DFT results

Crystal & Symmetry & Case & Functional & Result \\
\hline
zinc-blende CdS & F-43m & Cd 3d core level, reference: cadmium, in space group 194 & r²SCAN & binding energy from the valence band top 404.00 eV; binding energy shift -1.20 eV; initial state part of the shift -2.35 eV; screening part of the shift 1.15 eV \\
luzonite-type InGa3P4 & P-43m & In 3d5/2 core level & HSE06 & binding energy from the valence band top 441.02 eV \\
SrCu2O3 & Cmmm & O 1s core level & HSE06 & binding energy from the valence band top 527.07 eV \\
MgCdTe2 & I-42d & Mg 2p core level, reference: magnesium, in space group 194 & r²SCAN & binding energy from the valence band top 49.68 eV; binding energy shift 0.18 eV; initial state part of the shift -0.80 eV; screening part of the shift 0.98 eV \\
Ca$_{5}$Ge$_{3}$O$_{11}$ & P-1 & XPS Ca 2p signal, reference: calcium, in space group 225 & r²SCAN & binding energy from the valence band top 344.18 eV; binding energy shift -2.02 eV; initial state part of the shift -4.88 eV; screening part of the shift 2.85 eV \\
gadolinium aluminium garnet & Ia-3d & XPS Al 2p3/2 signal & HSE06 & binding energy from the valence band top 70.46 eV \\